[PBEsol] CaGaSiZn2 (I-4m2): volume of the unit cell = 179.1 Å³, number of atoms in the cell = 10, volume per atom = 17.91 Å³
[PET-OMAD-S (machine-learned potential)] Sr3Bi2 (tristrontium dibismuthide) (P-3m1): volume of the unit cell = 196.1 Å³, number of formula units Z = 1, volume per atom = 39.21 Å³
[HSE06] scheelite potassium perrhenate: unit-cell volume (24 atoms) = 427.2 Å³, volume per atom = 17.80 Å³
[r2SCAN] BaLiTe3Y (Cmcm): cell volume (24 atoms) = 783.6 Å³
[PBE+U] Mg4Fe2O7 (Cmce): volume of the unit cell (52 atoms) = 555.4 Å³
[PBEsol] CsAlSi (P-6m2): unit-cell volume = 95.06 Å³, number of formula units Z = 1
[MACE-MPA-0 (machine-learned potential)] Au2BaP4 (I4/mmm): volume of the conventional unit cell = 317.2 Å³, number of atoms in the cell = 14
[PBEsol] Cs2Lu2Bi2S (I4/mmm): unit cell volume (14 atoms) = 509.5 Å³, volume per atom = 36.39 Å³
[PET-OMat-S+D3(BJ) (machine-learned potential)] CdHgSe2Te2Zn2 (Pmm2): unit cell volume (8 atoms) = 228.3 Å³
[r2SCAN+rVV10] Br3CsIn2 (Cmcm): unit cell volume = 862.6 Å³, number of formula units Z = 4, volume per atom = 35.94 Å³
[PET-OMat-S (machine-learned potential)] ordered GaAs0.5P0.5 (Cm): cell volume (24 atoms) = 534.7 Å³
[r2SCAN] SrCaSi2N4 (Pc): unit cell volume = 208.5 Å³, number of atoms in the cell = 16
[PBEsol] CrGeV6 (R-3): volume of the conventional unit cell (hexagonal axes) = 308.8 Å³, number of formula units Z = 3, volume per atom = 12.87 Å³
[r2SCAN] BaCaSr4 (Amm2): unit cell volume (Z = 2) = 671.5 Å³, volume per atom = 55.95 Å³
[r2SCAN] K2PO3F (Pnma): cell volume V = 451.6 Å³, number of atoms in the cell = 28
[WC] Sr2BiNbO6 (C2/m): unit cell volume = 295.5 Å³, number of atoms in the cell = 20
[rVV10] Ga4H4S3Te (P1): unit cell volume = 245.5 Å³, number of formula units Z = 1, volume per atom = 20.46 Å³
[r2SCAN] Al5N5Sc (P3m1): unit-cell volume = 129.9 Å³, number of atoms in the cell = 11
[rigid-ion Morse (force field)] rutile tin dioxide: conventional cell volume = 71.80 Å³, number of atoms in the cell = 6
[r2SCAN] Ga2Si2O7 (P-1): cell volume V = 121.0 Å³, number of atoms in the cell = 11
[HSE06] Au2GeTe4Zn (I-4): volume of the unit cell = 478.5 Å³, number of atoms in the cell = 16
[RPBE] LuS (lutetium monosulfide) (F-43m): volume of the unit cell (8 atoms) = 216.1 Å³
[PBE] Ag2Li3Cl4Br (R3m): cell volume V (hexagonal axes) = 727.3 Å³, number of formula units Z = 3, volume per atom = 24.24 Å³
[r2SCAN] InAs (indium arsenide) (Pbam): unit-cell volume (Z = 8) = 466.6 Å³
[r2SCAN+U+rVV10] CoF3H (P2_1/c): conventional cell volume (20 atoms) = 207.0 Å³
[PET-MAD-S 1.6 (machine-learned potential)] GaN2Y (P-4m2): cell volume (4 atoms) = 58.22 Å³, volume per atom = 14.56 Å³
[r2SCAN] Al10Ga4ZnZr (P4/mmm): unit cell volume = 259.7 Å³, number of formula units Z = 1
[r2SCAN] In2SnS (I-42d): conventional cell volume = 497.1 Å³, number of atoms in the cell = 16
[PBEsol] KLi2P (R3m): cell volume (hexagonal axes, 12 atoms) = 276.6 Å³
[r2SCAN+rVV10] BiPSr2Zn (P2_1/m): unit cell volume (Z = 2) = 305.5 Å³
[PBEsol] MnMoV6 (Cmmm): unit-cell volume (Z = 2) = 205.1 Å³
[PET-OMAD-S (machine-learned potential)] K5P2Rb (P3m1): volume of the unit cell = 279.5 Å³, number of formula units Z = 1